formula  symmetry  method  computed band-gap energy [eV]
Ta3Ni2  I4/mmm  optB86b-vdW  0.00